Computed values

C$_{4}$H$_{9}$N$_{7}$ [P2$_{1}$/m], at 4 GPa by PBEsol+D3 (remark: doubtful) → reciprocal of the direction-averaged inverse hole effective mass 7.135 mₑ
orthorhombic SrMoO$_{3}$, +0.8% biaxial strain parallel to (001) by HSE06 → density of states within about 0.4 eV of the Fermi energy 0.308 states/eV per atom, E$_{strain}$ 1.489 meV per atom, mean biaxial stress (tension positive) 2.429 GPa
Cu3Ni2Al3S8 [P1], double counting: fixed, bands: pbesol, kelvin: 600 by PBEsol+DMFT at 600 K with a fixed double counting, paramagnetic → DMFT gap in the paramagnetic phase 0.0 eV, mass renormalisation factor within DMFT 1.68, DMFT electronic specific heat coefficient per formula unit 44.7 mJ/(mol K²), largest persistent on-site moment along one axis in the paramagnetic DMFT solution 0.56 Bohr magnetons, largest instantaneous local magnetic moment along one axis from DMFT 1.14 Bohr magnetons
ZrNbSi2 [Pmc21] by r²SCAN → mean ε2 over 800–2500 nm (interband only, no Drude term) 34